DFT-r2SCAN gives KYGe4 [P-3m1] a cell volume V (6 atoms) of 148.3 Å³.
DFT-r2SCAN predicts that KSc(CO<sub>3</sub>)<sub>2</sub> [No. 167] has a unit-cell volume (hexagonal axes) of 769.2 Å³ and a number of atoms in the cell of 60.
DFT-PBE predicts that Ag<sub>3</sub>CuAl<sub>8</sub> [No. 21] has a cell volume (Z = 2) of 412.4 Å³.
DFT-r2SCAN gives BaMg<sub>11</sub>Au [No. 12] a unit cell volume (Z = 2) of 627.9 Å³.
DFT-PBEsol gives iron vanadate [No. 65] a unit cell volume (12 atoms) of 109.5 Å³.
DFT (LDA) gives La2MgTiO6 [P21/c] a volume of the conventional unit cell (20 atoms) of 233.8 Å³ and a volume per atom of 11.69 Å³.
r²SCAN+U gives DyCrO3 [Pnma] a cell volume of 218.2 Å³, a number of atoms in the cell of 20 and a volume per atom of 10.91 Å³.
vdW-DF2 predicts that RbSrSb [No. 129] has a cell volume V of 288.4 Å³ and a number of formula units Z of 2.
optB88-vdW gives InGaS2 [P63mc] a cell volume of 197.6 Å³, a number of atoms in the cell of 8 and a volume per atom of 24.70 Å³.
DFT-HSE06 gives Pb<sub>6</sub>CdSe<sub>7</sub> [No. 139] a volume of the unit cell of 802.1 Å³ and a number of formula units Z of 2.
DFT-r2SCAN gives KAlSi3O8 [P-1] a cell volume V of 363.2 Å³, a number of formula units Z of 2 and a volume per atom of 13.97 Å³.
DFT-HSE06 gives RbTaI<sub>6</sub> [No. 166] a cell volume V (hexagonal axes, 24 atoms) of 1178 Å³.
r²SCAN+rVV10 gives SiTe [R-3m] a unit-cell volume (hexagonal axes) of 309.0 Å³, a number of formula units Z of 6 and a volume per atom of 25.75 Å³.
PET-OMat-S (machine-learned potential) predicts that ZrIrAs [No. 129] has a unit cell volume (6 atoms) of 123.1 Å³ and a volume per atom of 20.51 Å³.
DFT-HSE06 predicts that Na<sub>2</sub>SrGeBr<sub>6</sub> [No. 146] has a volume of the conventional unit cell (hexagonal axes) of 966.4 Å³ and a number of atoms in the cell of 30.
DFT-r2SCAN gives V<sub>2</sub>GaC MAX phase a unit cell volume of 94.24 Å³ and a number of atoms in the cell of 8.
PET-OMat-S (machine-learned potential) gives niobium pentoxide [No. 55] a conventional cell volume (Z = 2) of 257.8 Å³.
DFT (LDA) predicts that TaIr [No. 63] has a unit cell volume of 126.2 Å³, a number of formula units Z of 4 and a volume per atom of 15.78 Å³.
DFT-r2SCAN gives TiNiRh2 [P4/mmm] a volume of the conventional unit cell of 52.56 Å³, a number of formula units Z of 1 and a volume per atom of 13.14 Å³.
DFT-r2SCAN gives BaSrZnIn [No. 216] a cell volume V (Z = 4) of 548.6 Å³.
DFT (LDA) gives Li<sub>8</sub>Sn [No. 139] a conventional cell volume of 324.8 Å³ and a number of formula units Z of 2.
PET-OMat-S (machine-learned potential) predicts that ScZn<sub>2</sub>Ga [No. 63] has a cell volume of 272.1 Å³ and a number of formula units Z of 4.
DFT-HSE06 predicts that CGe [No. 24] has a volume of the unit cell (Z = 8) of 192.5 Å³.
PET-OMAD-S (machine-learned potential) predicts that KMg4PAs2 [P4/mmm] has a cell volume V (8 atoms) of 192.7 Å³ and a volume per atom of 24.08 Å³.
DFT-PBEsol gives TiMoAl<sub>6</sub> [No. 123] a conventional cell volume of 121.0 Å³, a number of atoms in the cell of 8 and a volume per atom of 15.13 Å³.
DFT-r2SCAN predicts that ThGeTe [No. 139] has a volume of the conventional unit cell of 329.5 Å³ and a number of formula units Z of 4.
WC gives MoAl<sub>2</sub> [No. 139] a unit cell volume of 91.04 Å³, a number of atoms in the cell of 6 and a volume per atom of 15.17 Å³.
DFT-r2SCAN predicts that HfThCl<sub>8</sub> [No. 119] has a unit-cell volume (Z = 2) of 505.1 Å³ and a volume per atom of 25.25 Å³.
PET-OMAD-S (machine-learned potential) predicts that CaAg2Ga3 [P6/mmm] has a conventional cell volume of 112.4 Å³ and a number of formula units Z of 1.
DFT-HSE06 predicts that In<sub>4</sub>As<sub>2</sub>PSb [No. 82] has a volume of the conventional unit cell (16 atoms) of 468.3 Å³.
PET-OMAD-S (machine-learned potential) predicts that V<sub>2</sub>CN [No. 123] has a volume of the unit cell of 34.33 Å³ and a number of formula units Z of 1.
DFT (LDA) predicts that GeI2 [R-3m] has a conventional cell volume (hexagonal axes) of 300.3 Å³ and a number of formula units Z of 3.